Computed values

| Crystal | Symmetry | Theory | Formation energy [eV/atom] |
|---|---|---|---|
| Ba3Ca(CN2)N2 | Pnma | r²SCAN | -0.83 |
| Ce2SBr2 | R-3m, no. 166 | r²SCAN+rVV10 | -2.15 |
| LaHfP2 | R-3m | r²SCAN | -1.60 |
| NiRh4Al5 | P4/mmm, no. 123 | r²SCAN | -1.06 |
| CeZnGa | P63/mmc | r²SCAN | -0.56 |
| Hf2SnN4 | Cmcm | PET-OMAD-S (machine-learned potential) | -1.04 |
| CsNbBAsO6 | Pna21, no. 33 | r²SCAN | -2.37 |
| Tl8Pb | I4/mmm, no. 139 | r²SCAN | 0.01 |
| V2Mo | I4/mmm | r²SCAN | -0.09 |
| La3RhSi3 | C2/m | r²SCAN | -0.87 |
| ReMoP2 | P63/mmc, no. 194 | DFT-LDA | -0.48 |
| SrCaMn2O6 | Cmmm | r²SCAN+U | -2.50 |